Calculated properties

compound & symmetry & system & theory & remark & result \\
\hline
Li2CaSiS4 & I-42m, #121 & - & r²SCAN & without LO-TO splitting & top zone-centre optical mode 522 cm⁻¹ \\
C49 HfSi2 & - & - & PBEsol with spin–orbit coupling & - & temperature coefficient of resistance (TCR) at 300 K 0.40 % per K; specific electrical resistance at 77 K 1.9 μΩ·cm; 8 nm wire resistivity at 300 K along the best of three axes 31 μΩ·cm; current-weighted electron mean free path at 300 K 14 nm; τ_Drude (300 K) 20 fs; Wiedemann–Franz electronic thermal conductivity at 300 K 42 W/(m·K) \\
C8H23AgN2O5 & P-1, #2 & - & r²SCAN+rVV10 & - & shear modulus of elasticity 5.8 GPa; tensile modulus 15.5 GPa; lateral contraction ratio ν 0.34; ρ_calc 1.76 g/cc; inverse volume compressibility 14.6 GPa; elastic anisotropy index Aᵁ 1.3 \\
SeO2 & P42/mbc, #135 & - & r²SCAN+rVV10 and r²SCAN & - & Froehlich coupling parameter of the electron polaron 1.83; binding energy of the electron polaron 123 meV; electron polaron effective mass 1.0 mₑ; hole Fröhlich parameter α_h 2.75; h⁺ polaron binding energy 188 meV; h⁺ polaron eff. mass 2.9 mₑ \\
La3SbO7 & P-1 & - & r²SCAN & - & ΔE_hull 16 meV/atom; crystal binding energy relative to isolated atoms 6.25 eV per atom; ρ_calc 6.41 g/cc; E_form (SOC) -3.139 eV per atom \\
Ag4Al5 & Cm, #8 & - & r²SCAN & - & number of electrons in occupied 4d states per Ag atom 9.8; Ag 4d-band center vs. E_F (occupied states) -5.81 eV; number of electrons in occupied 3p states per Al atom 2.3; Al 3p-band center vs. E_F (occupied states) -4.25 eV \\
Ho2Si4CN6 & P21/c, #14 & - & r²SCAN & 4f levels left out & ΔE_hull 0.0 meV/atom; ρ_calc 5.94 g/cc \\
BaSr3Ge2 & Pmc21, #26 & - & r²SCAN with spin–orbit coupling & The undoped crystal's own electrons and holes change the coefficient by 10 μV/K or more up to 10¹⁸ per cm³ at 600 K and up to 10¹⁹ at 900 K, and the second set's often at heavier doping and lower temperature too. Those values, of which some even have their sign reversed, hang on the gap, and on giving electrons and holes the same relaxation time. r2SCAN usually makes a gap too narrow. HSE06 gives these bands a gap of 0.54 eV & intrinsic S at 300 K -113 μV/K; intrinsic S at 600 K -113 μV/K; intrinsic S at 900 K -140 μV/K \\
HfIr7 & Fm-3m & - & r²SCAN & - & plasma frequency ω_p 7.36 eV; rms Fermi velocity ⟨v_F²⟩^(1/2) 6.61 ×10⁵ m/s; bulk resistivity × electron mean free path 6.67 ×10⁻¹⁶ Ω m² \\
BiCd2ZrO6 & R3, #146 & - & HSE & - & calculated bandgap 0.3 eV \\
La2Ru2Sn2N & C2/m, #12 & - & r²SCAN & - & plasma frequency ω_p 2.33 eV; rms Fermi velocity ⟨v_F²⟩^(1/2) 3.01 ×10⁵ m/s; bulk resistivity × electron mean free path 30.1 ×10⁻¹⁶ Ω m²; ω_p,min 1.41 eV; maximum plasma frequency 3.06 eV; resistivity scaling figure of merit ρλ for the best axis 19.5 ×10⁻¹⁶ Ω m² \\
La2FeRu3 & R-3m, #166 & - & r²SCAN & - & density of electronic states at ε_F 0.93 per eV per atom \\
La6Fe9Al5 & I4/mcm, #140 & - & r²SCAN & - & La 5d PDOS at E_F (states/eV/La atom) 0.96; La 4f PDOS at E_F (states/eV/La atom) 0.11; Fe 3d PDOS at E_F (states/eV/Fe atom) 0.77; Al 3p PDOS at E_F (states/eV/Al atom) 0.38 \\
Rb2LiLa(BO3)2 & P21/c, #14 & - & r²SCAN with spin–orbit coupling & - & spin splitting ΔE_VB 0.00 meV; valence-band spin-splitting coefficient α 0.00 eV Å; conduction band spin-splitting energy 0.00 meV; coefficient α of the linear-in-k spin splitting in the conduction band 0.00 eV Å \\
La3Y2Se6 & R-3m, #166 & - & r²SCAN+rVV10 & - & interband ε_2 at 3 eV 3.3; interband ε_2 at 5 eV 7.9 \\
BaZrP2(11-20) slab & R-3m, #166 & film 3.9 angstroms in thickness & r²SCAN+SOC & doubtful: it includes the strain energy of another functional's geometry & γ_surf 0.6 J m-2 \\